First-principles data

At the DFT-r2SCAN level, the (001) surface of Hf3Be2C4 (C2/c) shows a surface energy of 2.00 J/m².
According to DFT-r2SCAN, Zr2As (I4/mmm) ([001] axis strained uniaxially by +1%) has a mean transverse strain of -0.244 %.
According to DFT-r2SCAN, Hf2CuZn3 (Pmm2) has a bulk modulus of 126 GPa.
According to DFT-r2SCAN, V4Cr3Fe (P4/mmm) has a log moment slope with log volume of 4.13 and a hydrostatic bulk modulus of 117 GPa.